SnGeO4 (space group C2/m), (001) surface, 22.3 Å film by HSE06 => computed smallest valence-to-conduction band gap at the same k-point 4.164 eV
La₆Co₁₃In (space group I4/mcm, #140) by r2SCAN => volume 19.1 A^3/atom
CuSn₂SbTe₄ (space group R3m, #160) by HSE06 => computed E_g (direct) 0.29 eV
Cs₂NaTl₃Cl₆ (space group C2/m, #12) by r2SCAN+rVV10 => energy above the convex hull 58 meV atom⁻¹, cohesive energy per atom 3.16 eV/atom, volumetric mass density 4.66 g cm⁻³, formation energy with SOC -1.643 eV/atom
LiBi2RuO6 (space group P21/c) by r2SCAN => volume 12.2 A^3/atom
Fe7(HPO4)4(PO4)2 (space group P-1) by r2SCAN+U => magnetic moment 0.10 Bohr magnetons per atom
Ag₂GaBO₄ (space group I4̄, #82), Be-on-B substitution by HSE06 (remark: further charges may be stable) => (0/−) acceptor level above the valence band 0.71 eV, (0/−) acceptor level below the conduction band 1.36 eV
Rb₃NdTb₂S₆ (space group C2/m, #12) by r2SCAN+rVV10 => Rb 4p electron count per atom (filled states) 6.0, centroid of the occupied Rb 4p PDOS (E_VBM = 0) -10.05 eV, Nd 5d electron count per atom (filled states) 1.8, Tb 5d electron count per atom (filled states) 1.8, S 3p electron count per atom (filled states) 4.9, centroid of the occupied S 3p PDOS (E_VBM = 0) -1.33 eV
KAlSiO₄ (space group I4̄, #82), -1.5% biaxial strain in the (001) plane by PBEsol => conduction-band effective mass 0.50 m_e
PdPtGe₄ (space group Pnc2, #30) by r2SCAN => Ge 4p electron count per atom (filled states) 2.5, occupied Ge 4p band center relative to the Fermi level -3.68 eV
YZrPt (space group Pnma, #62) by r2SCAN => distance between the nearest zirconium and platinum atoms 2.67 Å, distance between the nearest yttrium and platinum atoms 2.88 Å
TaSn₃S₅Se₃ (space group Pm, #6) by HSE06 => average DOS within approximately ±0.4 eV of the Fermi level 0.120 states/eV per atom
cesium tetraiodomercurate (space group P2₁/m, #11) by r2SCAN+rVV10 => powder d_eff 0.00 pm/V, d_max for E(2ω) ∥ E(ω) 0.00 pm/V
InTi₃S₆ (space group P3̄m1, #164) by r2SCAN+rVV10 => volume 19.7 A^3/atom
yttrium oxytelluride (space group P6₃/mmc, #194) by r2SCAN => Y 4d electron count per atom (filled states) 1.4, centroid of the occupied Y 4d PDOS (E_VBM = 0) -4.51 eV, O 2p electron count per atom (filled states) 4.9, centroid of the occupied O 2p PDOS (E_VBM = 0) -4.70 eV, Te 5s electron count per atom (filled states) 1.6, centroid of the occupied Te 5s PDOS (E_VBM = 0) -11.11 eV
Cs₄AtCl₃ (space group Cmmm, #65) by r2SCAN shifted to the HSE06 gap+SOC => long-wavelength limit of the optical refractive index n_∞ 1.65, ε_∞ 2.73, optical constant n at 589 nm 1.68, optical birefringence (λ → ∞) 0.005, Δn at 589 nm 0.006, ν_d 29
VCoAl₅ (space group P4/mmm, #123) by r2SCAN => density of states at the Fermi level 0.29 per eV per atom
InBSbAs (space group Pmm2, #25) by PBEsol => average DOS within approximately ±0.4 eV of the Fermi level 0.246 states/eV per atom
Ca₃AuIn₃Ge₂ (space group P6̄2m, #189) by r2SCAN => computed energy band gap 0.00 eV
Ti₂Rh₃In₂ (space group R3̄m, #166) by r2SCAN => mean ε2 over 800–2500 nm (interband only, no Drude term) 26
CsZnCrTe₃ (space group P2₁/m, #11) by r2SCAN+rVV10 shifted to the HSE06 gap => b-axis refractive index at 589 nm 2.66, refractive index at 589 nm at 14° to the c axis 2.98, refractive index at 589 nm in a direction 38° from the a axis 3.34
2H-silver aluminate, +2% biaxial strain in the (0001) plane by PBEsol => frequency of the lowest Γ-point optical mode (negative values denote imaginary frequencies) 49.69 cm^-1, mean phonon thermal conductivity κ_ph at a temperature of 300 K 32.28 W/(m K), κ_lat ⊥ c at 300 K 31.15 W/(m K), lattice contribution to the c-axis thermal conductivity at 300 K 34.54 W/(m K), average lattice thermal conductivity of the isotopically pure crystal at 300 K 32.61 W/(m K)
Fddd Ag2SO4(001) on R-3m Ba3Nb2O8(0001) by r2SCAN+rVV10 with HSE06 band edges => band offset VBM(Ag₂SO₄) − VBM(Ba₃Nb₂O₈) 1.43 eV, band offset CBM(Ag₂SO₄) − CBM(Ba₃Nb₂O₈) -1.59 eV
CaZrTiN3 (space group P3m1) by r2SCAN+rVV10 => volume 11.8 A^3/atom
B19 Mg₀.₅Cd₀.₅ by PBEsol => polycrystalline shear wave velocity 1.996 km s⁻¹, Debye temperature from elastic constants 242.9 K
LaBiS (space group P4/nmm) by r2SCAN => ρ (I ∥ a) at 300 K 9.9 μΩ-cm, resistivity ρ_c at T = 300 K 250 μΩ-cm
C₁₄H₁₃BrN₂OS (space group P1̄, #2) by r2SCAN+rVV10 => energy above the convex hull 212 meV atom⁻¹, cohesive energy per atom 4.95 eV/atom, volumetric mass density 1.66 g cm⁻³
Hf₄SiAs (space group P4/mcc, #124) by r2SCAN => ε′(633 nm) 4.4, optical dielectric constant (imaginary part, 633 nm) 21
TmLuOs(201) slab (space group Pnma, #62) by r2SCAN (remark: perhaps lowered by a distortion) => surface energy σ 1.27 J/m²
1L-WS₂ in contact with ZrSiSe by r2SCAN+rVV10 => unrelaxed work of separation W_sep 0.291 J/m², interface distance d 3.40 Å, contact work function 4.91 eV, E_vac(with sheet) − E_vac(without sheet) 0.0661 eV
C₂₂H₁₈O₂ (space group P1̄, #2), at 2 GPa by r2SCAN+D3(BJ) (remark: doubtful) => directional harmonic mean hole mass ⟨1/m_h*⟩⁻¹ 3.343 m_e
ordered Hf₁.₅Zr₁.₅CN₂ (space group P3m1, #156), Ge-on-C substitution (next to 6 Zr), 1 in 6 by rMS-RPBEl (remark: doubtful: it includes the strain energy of another functional's geometry) => energy of substitution 3.58 eV